According to r²SCAN, $\mathrm{Zn_{i}}$ in TlTb$_{5}$Te$_{4}$ [I4/m, tetragonal] (remark: 4f moments left out) has a binding energy of one added Zn atom of -2.08 eV, a voltage for one added Zn atom of -1.04 V, a volume that one added Zn atom takes up of 19.7 Å³ and a change of the cell's net moment with one Zn atom added of 0.00 μB.